Calculated properties

Q: What does r2SCAN meta-GGA give for Ni₃Sn₄ with 2 of 12 Sn atoms replaced by Pb (remark: it fails the test of stability)?
A: The ΔV/V on formation from the elements is -12.0 %, the ΔHf is -0.182 eV/atom and the energy with respect to the most stable combination of other phases is 0.055 eV/atom.

Task: estimate the PBEsol+DMFT result for Ta2V2Si4SbP3 [I4mm].
Answer: Sommerfeld coefficient γ 9.50 mJ/(mol K²)

Q: What does r2SCAN meta-GGA give for La₂Pd₆Ga [R3̄m, no. 166]?
A: The E above hull is 0.0 meV per atom, the E_coh per atom is 4.79 eV/atom, the density of states at the Fermi energy is 0.35 per eV per atom, the Sommerfeld parameter γ from the bare DOS at EF is 7.38 mJ/(mol K²) and the ρ is 9.53 g/cm^3.

Q: What does r2SCAN meta-GGA give for YbSnF6 [R-3]?
A: The E above hull is 113 meV per atom, the E_coh per atom is 4.58 eV/atom, the density of states at the Fermi energy is 0.47 per eV per atom, the Sommerfeld parameter γ from the bare DOS at EF is 8.80 mJ/(mol K²), the ρ is 4.61 g/cm^3 and the formation energy with SOC is -3.260 eV/atom.

Task: estimate the r2SCAN meta-GGA result for Lu₂Zr₂O₇ [C2/m, no. 12].
Answer: isochoric molar heat capacity at 50 K 46 J/(mol K), isochoric molar heat capacity at 100 K 103 J/(mol K), isochoric molar heat capacity at 200 K 178 J/(mol K), isochoric molar heat capacity at 298 K 216 J/(mol K), isochoric molar heat capacity at 600 K 255 J/(mol K) and isochoric molar heat capacity at 1000 K 267 J/(mol K)

Q: What does r2SCAN meta-GGA give for Rb₂Sc(IO₃)₆ [R3̄, no. 148]?
A: The E above hull is 29 meV per atom, the E_coh per atom is 3.24 eV/atom, the density of states at the Fermi energy is 0.35 per eV per atom, the Sommerfeld parameter γ from the bare DOS at EF is 22.4 mJ/(mol K²), the ρ is 4.71 g/cm^3 and the formation energy with SOC is -0.851 eV/atom.

Task: estimate the r2SCAN meta-GGA result for amorphous Co₀.₃₄P₀.₂₅Fe₀.₂₃Ta₀.₁₈ (remark: a learned potential made the glass).
Answer: vibrational entropy at 300 K 3.45 k_B per atom and zero-point energy 40.4 meV per atom

Q: What does r2SCAN+rVV10 give for amorphous Al₀.₄₂Mg₀.₂₄Hf₀.₂₂Y₀.₁₂O₁.₄₉ (remark: a learned potential made the glass)?
A: The vibrational entropy at 300 K is 2.01 k_B per atom and the zero-point energy is 77.2 meV per atom.